Computed values

DFT-r2SCAN run on La5IrSn2 in Pbam finished: Sn-site Vzz = 5.39 ×10²¹ V/m², Sn quadrupolar asymmetry parameter ηQ = 0.15
DFT-r2SCAN run on PdCuZn in P21/m finished: Pd-site Vzz = 1.34 ×10²¹ V/m², Pd quadrupolar asymmetry parameter ηQ = 0.63, absolute value of the nuclear quadrupole coupling constant of palladium = 21.3 MHz, Pd NQR frequency ν_NQR (highest line) = 6.00 MHz, Cu-site Vzz = -1.09 ×10²¹ V/m², Cu quadrupolar asymmetry parameter ηQ = 0.43
DFT-r2SCAN run on Ca2Ru2Si2B in C2/m finished: Ca-site Vzz = -1.00 ×10²¹ V/m², Ca quadrupolar asymmetry parameter ηQ = 0.26, absolute value of the nuclear quadrupole coupling constant of calcium = 0.982 MHz, Ca NQR frequency ν_NQR (highest line) = 0.209 MHz, Ru-site Vzz = 5.79 ×10²¹ V/m², Ru quadrupolar asymmetry parameter ηQ = 0.38
r²SCAN+U run on Y2NpO6 in Immm finished: Y-site Vzz = 3.14 ×10²¹ V/m², Y quadrupolar asymmetry parameter ηQ = 0.63